DFT results

## KPuGeS3 (space group P21/m)
r2SCAN+rVV10 results
electron band mass: 1.90 mₑ

## rhombohedral VSe2 (space group R3m, rhombohedral)
r2SCAN+rVV10 results
electron band mass: 1.30 mₑ

## trigonal InAl2SbAs2 (space group P3m1, trigonal)
r2SCAN results
electron band mass: 0.09 mₑ

## α-Bi2SeO5, +5.4% shear strain between [001] and [100]
rVV10 results
electron band mass: 0.65 mₑ

## orthorhombic PbCuMn2Cl8 (space group Cmmm, orthorhombic)
r2SCAN+U+rVV10 results
electron band mass: 2.50 mₑ

## orthorhombic GeI3F (space group Pnma, orthorhombic), at 4.5 GPa
rVV10 results
electron band mass: 0.48 mₑ

## tetragonal MgNa2SiSe4 (space group I-42m, tetragonal)
PBEsol results
electron band mass: 0.24 mₑ

## monoclinic Rb3AcU2Te6 (space group C2/m, monoclinic)
r2SCAN+rVV10 results
electron band mass: 0.46 mₑ

## orthorhombic K4SiGeSb4 (space group I222, orthorhombic)
LDA results
remark: doubtful: the gap is so narrow that the bands may be inverted
electron band mass: 0.42 mₑ

## rhombohedral CdIn2SiO6 (space group R3, rhombohedral), +1.5% uniaxial strain along [0001]
PBEsol results
electron band mass: 0.19 mₑ

## orthorhombic Ba2SmInSe5 (space group Cmc21, orthorhombic)
r2SCAN+rVV10 results
electron band mass: 0.26 mₑ

## CH4N2Se (space group P-421m), +1% biaxial strain in the (001) plane
rVV10 results
electron band mass: 1.76 mₑ

## monoclinic K2Li2HfS4 (space group C2/m, monoclinic), +1.12% shear strain between [010] and [001]
r2SCAN results
remark: doubtful
electron band mass: 0.55 mₑ

## monoclinic AgIn(HPO4)2 (space group P21/c, monoclinic)
r2SCAN results
electron band mass: 0.49 mₑ

## rhombohedral Sc3SnS6 (space group R-3, rhombohedral)
r2SCAN results
electron band mass: 0.78 mₑ

## rhombohedral K4NiAs2 (space group R-3m, rhombohedral)
r2SCAN+rVV10 results
electron band mass: 2.60 mₑ

## TiRuIrAl (space group F-43m)
r2SCAN results
electron band mass: 0.54 mₑ

## cubic Au3NbTe4 (space group P-43m, cubic)
LDA results
remark: doubtful
electron band mass: 0.97 mₑ

## triclinic In2SnS5 (space group P1, triclinic)
r2SCAN+rVV10 results
electron band mass: 0.30 mₑ

## trigonal LaCrIrO6 (space group P-31c, trigonal)
r2SCAN+U results
electron band mass: 5.40 mₑ

## TlSrO2Br (space group P21/m)
r2SCAN+rVV10 results
electron band mass: 0.59 mₑ

## C4H6F4O2 (space group P21/c)
r2SCAN+rVV10 results
electron band mass: 1.00 mₑ

## monoclinic SnPt2Se6 (space group C2/m, monoclinic), +1% uniaxial strain along [010]
r2SCAN+rVV10 results
electron band mass: 0.41 mₑ

## Ag3Br2Cl3 (space group Cm)
r2SCAN+rVV10 results
electron band mass: 0.93 mₑ

## monoclinic FrAsSe3 (space group P21, monoclinic)
r2SCAN+rVV10 results
electron band mass: 0.79 mₑ

## Cs2Ac2NpS6 (space group C2/m)
r2SCAN+rVV10 results
electron band mass: 8.60 mₑ

## triclinic Ag9AlS6 (space group P1, triclinic)
r2SCAN results
electron band mass: 0.15 mₑ

## RbNaMnH6 (space group F-43m), on the lattice of KNaMnH6
rSCAN results
electron band mass: 1.96 mₑ

## monoclinic MgZnPN3 (space group Cm, monoclinic), 2 + 2 superlattice
HSE06 results
electron band mass: 0.39 mₑ

## tetragonal YScAs2O8 (space group I-4m2, tetragonal)
PBEsol results
electron band mass: 0.51 mₑ

## cubic Cs2SrCaCl6 (space group Fm-3m, cubic)
TASK results
electron band mass: 0.87 mₑ

## rhombohedral CaGeS2O8 (space group R-3m, rhombohedral)
EV93 results
electron band mass: 0.60 mₑ